According to r2SCAN meta-GGA, Pa(SeO$_{3}$)$_{2}$F [C2/c, #15] has a minimum selenium–oxygen bond distance d$_{min}$ of 1.69 angstrom and a minimum protactinium–fluorine bond distance d$_{min}$ of 2.13 angstrom.
According to r2SCAN meta-GGA, CaB$_{3}$O$_{4}$(OH)$_{3}$·H$_{2}$O [P2$_{1}$/c, #14] has an electron effective mass along b of 0.53 m_e, a conduction-band effective mass along the [10$\bar{1}$] axis of 0.57 m_e and an effective mass of electrons at an angle of 23° to [101] of 0.62 m_e.